1. NiFe (Pmma), in the unit cell of FePd: DFT (LDA) orbital moment m_orb of the most strongly magnetic element 0.092 μB
2. Mn3Ge (Pm-3m): WC orbital moment m_orb of the most strongly magnetic element 0.023 μB